Computed values

zirconium nickel antimonide Zr6NiSb2 (P-62m, hexagonal), (11-21) surface, no spin | r²SCAN | surface energy γ: 1.6 J/m^2
gallium fluoride(01-12) (R-3c, rhombohedral), half a plane of F termination above F and Ga | r²SCAN | surface energy γ: 0.8 J/m^2
Sr4GeTe2(110) (Cc, monoclinic) | r2SCAN+rVV10 (remark: may be polar) | surface energy γ: 0.7 J/m^2
melilite-type Dy2Be2GeO7(100), O termination above Dy | r²SCAN | surface energy γ: 1.3 J/m^2
Hg3Se2S(13-3) (Cc, monoclinic) | r²SCAN | surface energy γ: 0.2 J/m^2
In2Ga2As3Sb(010) (Cm, monoclinic), 4.2 Å film | r²SCAN | surface energy γ: 0.4 J/m^2
Ta3W2C5 (Immm), (010) surface, 8.8 Å film | BEEF-vdW (remark: doubtful: it includes the strain energy of another functional's geometry) | surface energy γ: 1.4 J/m^2
LaSc2Ni (P4/mmm), (110) surface, 11.4 Å film | mBEEF (remark: doubtful: it includes the strain energy of another functional's geometry) | surface energy γ: 1.0 J/m^2
Sr2ThO4 (Pbam), (110) surface | r²SCAN | surface energy γ: 1.0 J/m^2
intermetallic VRh2Pt(100) (Ama2, orthorhombic), 6.5 Å film | r²SCAN | surface energy γ: 2.3 J/m^2
intermetallic Y2IrNi(010) (P2_1/m, monoclinic), 6.1 Å film | r2SCAN+rVV10 | surface energy γ: 1.7 J/m^2
palladium copper silicide Pd8CuSi2 (Immm, orthorhombic), (001) surface, 11.4 Å film | r²SCAN | surface energy γ: 1.5 J/m^2
BaSr2(PO4)2 (R-3m), (0001) surface | r²SCAN | surface energy γ: 0.6 J/m^2
NiPd2Zn3 (P4/mmm), (100) surface, ending in half a plane of Zn over NiPd2 | r²SCAN | surface energy γ: 1.7 J/m^2
Ca2RuO4 (P21/c), (11-1) surface, ending in O over Ca | r²SCAN | surface energy γ: 1.3 J/m^2
barium orthoborate(0001) (R-3c, rhombohedral) | r²SCAN | surface energy γ: 0.4 J/m^2
silicon tetrafluoride(310) (I-43m, cubic) | r2SCAN+rVV10 | surface energy γ: 0.1 J/m^2
As2Te3 (R3c), (0001) surface | r2SCAN+rVV10 (remark: may be polar) | surface energy γ: 0.2 J/m^2
rocksalt lanthanum antimonide(110), half a plane of LaSb termination above LaSb | r2SCAN+rVV10 | surface energy γ: 1.0 J/m^2
K2Te3O7 (P-1), (01-2) surface | r²SCAN | surface energy γ: 0.2 J/m^2
germanium ditelluride(110) (I-42d, tetragonal), 6.2 Å film | BEEF-vdW (remark: doubtful: it includes the strain energy of another functional's geometry) | surface energy γ: 0.2 J/m^2
Rb2CdOF2(114) (Immm, orthorhombic) | r²SCAN | surface energy γ: 0.3 J/m^2
calcium zinc oxide CaZnO2 (Pnma, orthorhombic), (100) surface, O termination above CaZn | r²SCAN | surface energy γ: 1.4 J/m^2
intermetallic Mn5Ga3(113) (P4/mmm, tetragonal) | r²SCAN | surface energy γ: 1.4 J/m^2